1. Na2CaCuF7 (Imma, No. 74): r2SCAN meta-GGA total magnetic moment per formula unit 0.00 μB
2. Sc2UHfN4 (I4/mmm, No. 139): r2SCAN meta-GGA total magnetic moment 0.00 μB/formula unit
3. FeSi-type OsSi (P213): r2SCAN meta-GGA net magnetic moment per f.u. 0.00 μB
4. CsLiHfTe3 (Cmcm, No. 63): r2SCAN meta-GGA net moment 0.00 μB/formula unit
5. Rb2Cu2Cl5 (Ima2): r2SCAN+rVV10 magnetic moment per formula unit 0.65 μB
6. AcGaO (I41/amd, No. 141): r2SCAN+rVV10 total spin moment per formula unit 0.00 μB
7. CsTiSSe (Pmm2, No. 25): DFT-LDA (remark: another spin order may be lower) net magnetic moment 0.88 μB per formula unit
8. ZnIn2SnN4 (Pmn21, No. 31): HSE06 hybrid DFT total magnetic moment 0.00 μB/formula unit
9. CsPaO3 (Pm-3m, No. 221): r2SCAN meta-GGA magnetic moment 0.00 μB/formula unit
10. KFe2S6 (Fd-3m, No. 227): RPBE (remark: not the ground state) net magnetic moment 4.13 μB per formula unit
11. Mn2Co4AlSi (C2/m, No. 12): HSE06 hybrid DFT (remark: another spin order may be lower) net moment 10.2 μB/formula unit
12. BaSiS3 (P212121): r2SCAN+rVV10 total magnetic moment 0.00 μB per formula unit
13. Mn3PdC (Pm-3m, No. 221): r2SCAN meta-GGA magnetic moment 0.00 μB per formula unit
14. TaVIr6 (Fm-3m, No. 225): r2SCAN meta-GGA net moment 0.00 μB/formula unit
15. Ag3Ga3SiSe8 (P-4, No. 81): HSE06 hybrid DFT magnetic moment per formula unit 0.00 μB
16. Rb2La4O4Te3 (I4/mmm): r2SCAN meta-GGA magnetic moment 0.00 μB per formula unit
17. β-USi2 (P6/mmm): DFT-LDA (remark: other calculations of this phase find no net moment) total spin moment 1.27 μB per formula unit
18. wolframite-type MgMoO4: r2SCAN meta-GGA magnetic moment per formula unit 0.00 μB
19. Li13W15N28 (P-3, No. 147): r2SCAN meta-GGA magnetic moment per formula unit 0.00 μB
20. Ba2NiSnO6 (Fm-3m, No. 225): r2SCAN meta-GGA net moment per formula unit 0.00 μB
21. YNiAg (Pmma, No. 51): r2SCAN meta-GGA net magnetic moment 0.00 μB per formula unit
22. Ho2Mn2Fe2Si2CN (C2/m): r2SCAN meta-GGA (remark: 4f moments left out) magnetic moment 0.00 μB per formula unit
23. Ni5Cu2 (Immm, No. 71): BEEF-vdW net moment per formula unit 2.32 μB
24. Sr3Ge2O7 (P21/c): r2SCAN+rVV10 total spin moment 0.00 μB/formula unit
25. Hf3InC2 MAX phase: r2SCAN meta-GGA net magnetic moment 0.00 μB/formula unit
26. Cr2AlC (C2/m, No. 12): MS-PBEl (remark: another spin order may be lower) total spin moment per formula unit 1.76 μB
27. Na2LaZn2P3 (I4/mmm, No. 139): r2SCAN+rVV10 magnetic moment 0.00 μB/formula unit
28. Rb4Mn3Br12 (R-3m, No. 166): r2SCAN+U+rVV10 (remark: the magnetic order is undecided) net magnetic moment 13.00 μB per formula unit
29. Ba2B2O5 (P-1, No. 2): r2SCAN meta-GGA magnetic moment 0.00 μB/formula unit
30. KCo4S4 (I4/m, No. 87): r2SCAN meta-GGA magnetic moment 0.00 μB per formula unit
31. SiSeF8 (I-4, No. 82): r2SCAN+rVV10 net magnetic moment 0.00 μB/formula unit
32. KBe2F5 (P31m, No. 157): r2SCAN meta-GGA net magnetic moment 0.00 μB per formula unit